r2SCAN gives a random alloy of Nb₀.₀₆₂Hf₀.₉₃₈O₂ (No. 14) an average sphere-integrated spin moment magnitude per Nb atom of 0.45 Bohr magnetons.